Calculated properties

Formula & Symmetry & Method & Result \\
\hline
Al$_2$AuBaSi & No. 107 & r2SCAN meta-GGA & mean net atomic charge of Ba from Bader analysis 1.21 e; mean net atomic charge of Au from Bader analysis -2.46 e; mean net atomic charge of Al from Bader analysis 1.47 e; mean net atomic charge of Si from Bader analysis -1.68 e \\
RhGa2Al & Cmcm & r2SCAN meta-GGA & mean net atomic charge of Rh from Bader analysis -1.81 e; mean net atomic charge of Ga from Bader analysis 0.11 e; mean net atomic charge of Al from Bader analysis 1.59 e \\
Tl2InI5 & Cm & r2SCAN+rVV10 & mean net atomic charge of Tl from Bader analysis 0.65 e; mean net atomic charge of In from Bader analysis 1.18 e; mean net atomic charge of I from Bader analysis -0.50 e \\
Mo$_2$TaSe$_6$ & No. 12 & r2SCAN+rVV10 & mean net atomic charge of Ta from Bader analysis 1.85 e; mean net atomic charge of Mo from Bader analysis 1.05 e; mean net atomic charge of Se from Bader analysis -0.66 e \\